Calculated properties

r2SCAN meta-GGA gives Sr2CuAgN [P4/mmm] an optical reflectivity R at 450 nm of 42 %, an optical reflectivity R at 550 nm of 42 %, an optical reflectivity R at 633 nm of 36 % and an optical reflectivity R at 650 nm of 35 %.
r2SCAN meta-GGA predicts that Ag$_{5}$ZnIn [P4/mmm] has an optical reflectivity R at 450 nm of 65 %, an optical reflectivity R at 550 nm of 87 %, an optical reflectivity R at 633 nm of 88 % and an optical reflectivity R at 650 nm of 89 %.
r2SCAN meta-GGA gives SrAl$_{8}$ [I4/mmm] an optical reflectivity R at 450 nm of 81 %, an optical reflectivity R at 550 nm of 81 %, an optical reflectivity R at 633 nm of 79 % and an optical reflectivity R at 650 nm of 79 %.
r2SCAN meta-GGA gives RuIr$_{2}$Zn [P4/mmm] an optical reflectivity R at 450 nm of 68 %, an optical reflectivity R at 550 nm of 64 %, an optical reflectivity R at 633 nm of 67 % and an optical reflectivity R at 650 nm of 68 %.
r2SCAN meta-GGA predicts that MgPt$_{6}$Ge [P4/mmm] has an optical reflectivity R at 450 nm of 64 %, an optical reflectivity R at 550 nm of 61 %, an optical reflectivity R at 633 nm of 61 % and an optical reflectivity R at 650 nm of 61 %.
r2SCAN meta-GGA gives YRhGa [Pnma] an optical reflectivity R at 450 nm of 49 %, an optical reflectivity R at 550 nm of 51 %, an optical reflectivity R at 633 nm of 49 % and an optical reflectivity R at 650 nm of 50 %.
r2SCAN meta-GGA predicts that Sc6InAs2Se3 [C2/m] has an optical reflectivity R at 450 nm of 31 %, an optical reflectivity R at 550 nm of 35 %, an optical reflectivity R at 633 nm of 40 % and an optical reflectivity R at 650 nm of 41 %.
r2SCAN meta-GGA gives Li2Mg2IrAuIn2 [P-4m2] an optical reflectivity R at 450 nm of 32 %, an optical reflectivity R at 550 nm of 53 %, an optical reflectivity R at 633 nm of 74 % and an optical reflectivity R at 650 nm of 77 %.
r2SCAN meta-GGA predicts that YNbGe [P4/nmm] has an optical reflectivity R at 450 nm of 55 %, an optical reflectivity R at 550 nm of 48 %, an optical reflectivity R at 633 nm of 48 % and an optical reflectivity R at 650 nm of 49 %.
r2SCAN meta-GGA predicts that CaAu$_{2}$Sb [Pmmm] has an optical reflectivity R at 450 nm of 47 %, an optical reflectivity R at 550 nm of 48 %, an optical reflectivity R at 633 nm of 46 % and an optical reflectivity R at 650 nm of 50 %.
r2SCAN meta-GGA gives NbAgZn$_{2}$ [P4/mmm] an optical reflectivity R at 450 nm of 46 %, an optical reflectivity R at 550 nm of 48 %, an optical reflectivity R at 633 nm of 52 % and an optical reflectivity R at 650 nm of 53 %.
r2SCAN meta-GGA gives La$_{2}$Pd$_{3}$Al [P6$_{3}$/mmc] an optical reflectivity R at 450 nm of 48 %, an optical reflectivity R at 550 nm of 58 %, an optical reflectivity R at 633 nm of 61 % and an optical reflectivity R at 650 nm of 62 %.
r2SCAN meta-GGA gives Sc$_{6}$SiP$_{2}$Se$_{3}$ [C2/m] an optical reflectivity R at 450 nm of 32 %, an optical reflectivity R at 550 nm of 35 %, an optical reflectivity R at 633 nm of 37 % and an optical reflectivity R at 650 nm of 37 %.
r2SCAN meta-GGA predicts that LiAg$_{2}$Al [Fm-3m] has an optical reflectivity R at 450 nm of 30 %, an optical reflectivity R at 550 nm of 77 %, an optical reflectivity R at 633 nm of 92 % and an optical reflectivity R at 650 nm of 93 %.
r2SCAN meta-GGA predicts that Y$_{2}$FeAlC [P4/mmm] has an optical reflectivity R at 450 nm of 50 %, an optical reflectivity R at 550 nm of 56 %, an optical reflectivity R at 633 nm of 51 % and an optical reflectivity R at 650 nm of 50 %.
r2SCAN meta-GGA predicts that ScVRu$_{2}$ [P4/mmm] has an optical reflectivity R at 450 nm of 63 %, an optical reflectivity R at 550 nm of 62 %, an optical reflectivity R at 633 nm of 60 % and an optical reflectivity R at 650 nm of 59 %.
r2SCAN meta-GGA predicts that Ca$_{3}$In$_{12}$Sn [P4/mmm] has an optical reflectivity R at 450 nm of 82 %, an optical reflectivity R at 550 nm of 84 %, an optical reflectivity R at 633 nm of 86 % and an optical reflectivity R at 650 nm of 86 %.
r2SCAN meta-GGA predicts that Pt$_{6}$SnBi [P4/mmm] has an optical reflectivity R at 450 nm of 61 %, an optical reflectivity R at 550 nm of 59 %, an optical reflectivity R at 633 nm of 60 % and an optical reflectivity R at 650 nm of 60 %.
r2SCAN meta-GGA predicts that Nb$_{3}$C$_{2}$As [P6$_{3}$/mmc] has an optical reflectivity R at 450 nm of 55 %, an optical reflectivity R at 550 nm of 64 %, an optical reflectivity R at 633 nm of 65 % and an optical reflectivity R at 650 nm of 64 %.
r2SCAN meta-GGA gives Sc$_{4}$Ni$_{2}$RuGa [R-3m] an optical reflectivity R at 450 nm of 43 %, an optical reflectivity R at 550 nm of 41 %, an optical reflectivity R at 633 nm of 38 % and an optical reflectivity R at 650 nm of 38 %.
r2SCAN meta-GGA gives Ca2Ag2In [C2/c] an optical reflectivity R at 450 nm of 67 %, an optical reflectivity R at 550 nm of 69 %, an optical reflectivity R at 633 nm of 71 % and an optical reflectivity R at 650 nm of 71 %.
r2SCAN meta-GGA gives MgZr$_{2}$Pt$_{2}$ [P4/mbm] an optical reflectivity R at 450 nm of 49 %, an optical reflectivity R at 550 nm of 54 %, an optical reflectivity R at 633 nm of 56 % and an optical reflectivity R at 650 nm of 55 %.
r2SCAN meta-GGA gives Sc$_{6}$RhSb$_{2}$ [P-62m] an optical reflectivity R at 450 nm of 39 %, an optical reflectivity R at 550 nm of 36 %, an optical reflectivity R at 633 nm of 41 % and an optical reflectivity R at 650 nm of 42 %.
r2SCAN meta-GGA predicts that BiPt$_{3}$O$_{8}$ [P6$_{3}$mc] has an optical reflectivity R at 450 nm of 24 %, an optical reflectivity R at 550 nm of 22 %, an optical reflectivity R at 633 nm of 18 % and an optical reflectivity R at 650 nm of 17 %.
r2SCAN meta-GGA predicts that CaY$_{2}$Mg [P4/mmm] has an optical reflectivity R at 450 nm of 56 %, an optical reflectivity R at 550 nm of 57 %, an optical reflectivity R at 633 nm of 60 % and an optical reflectivity R at 650 nm of 60 %.
r2SCAN meta-GGA predicts that Ni$_{6}$PdAl [P4/mmm] has an optical reflectivity R at 450 nm of 62 %, an optical reflectivity R at 550 nm of 66 %, an optical reflectivity R at 633 nm of 67 % and an optical reflectivity R at 650 nm of 68 %.
r2SCAN meta-GGA predicts that trivanadium tetrasulfide [C2/m] has an optical reflectivity R at 450 nm of 31 %, an optical reflectivity R at 550 nm of 31 %, an optical reflectivity R at 633 nm of 35 % and an optical reflectivity R at 650 nm of 35 %.
r2SCAN meta-GGA predicts that Ca$_{2}$Pd$_{4}$SbAs$_{3}$ [P-4m2] has an optical reflectivity R at 450 nm of 25 %, an optical reflectivity R at 550 nm of 52 %, an optical reflectivity R at 633 nm of 63 % and an optical reflectivity R at 650 nm of 65 %.
r2SCAN meta-GGA gives Y$_{2}$Pd$_{3}$PtSi$_{4}$ [P-4m2] an optical reflectivity R at 450 nm of 41 %, an optical reflectivity R at 550 nm of 53 %, an optical reflectivity R at 633 nm of 51 % and an optical reflectivity R at 650 nm of 51 %.
r²SCAN+rVV10 gives Y$_{5}$Te$_{3}$ [P6$_{3}$/mcm] an optical reflectivity R at 450 nm of 41 %, an optical reflectivity R at 550 nm of 47 %, an optical reflectivity R at 633 nm of 53 % and an optical reflectivity R at 650 nm of 55 %.
r2SCAN meta-GGA predicts that KBaHg6 [P-6m2] has an optical reflectivity R at 450 nm of 46 %, an optical reflectivity R at 550 nm of 20 %, an optical reflectivity R at 633 nm of 50 % and an optical reflectivity R at 650 nm of 55 %.
r2SCAN meta-GGA gives SrY$_{4}$In$_{5}$ [P4/mmm] an optical reflectivity R at 450 nm of 62 %, an optical reflectivity R at 550 nm of 59 %, an optical reflectivity R at 633 nm of 60 % and an optical reflectivity R at 650 nm of 61 %.